Computed values

At the r2SCAN meta-GGA level, intermetallic MgCoNiIn (F-43m) shows a cell volume of 233.4 Å³, a number of formula units Z of 4 and a volume per atom of 14.59 Å³.
According to PET-MAD-S 1.6 (machine-learned potential), ordered Mg0.5Cd0.5S (P4/mmm) has a unit-cell volume of 76.51 Å³, a number of atoms in the cell of 4 and a volume per atom of 19.13 Å³.
At the HSE06 hybrid DFT level, NiSnO2 (nickel tin oxide) (P63/mmc) (remark: not the ground state) shows a volume of the unit cell of 101.8 Å³, a number of formula units Z of 2 and a volume per atom of 12.72 Å³.
According to vdW-DF2, intermetallic RhNiPd4 (Amm2) has a cell volume (12 atoms) of 193.4 Å³ and a volume per atom of 16.12 Å³.